VCo4Si5 (No. 156) | DFT-r2SCAN | unit cell volume: 126.9 Å³ | number of formula units Z: 1
antifluorite dimagnesium germanide (No. 225) | PET-OMat-S (machine-learned potential) | unit cell volume (12 atoms): 263.5 Å³ | volume per atom: 21.96 Å³
Ti2RhPdCu2Al2 (No. 115) | DFT-r2SCAN | unit cell volume: 112.2 Å³ | number of formula units Z: 1
La5Ag2Zn (No. 140) | DFT-r2SCAN | unit cell volume (Z = 4): 941.1 Å³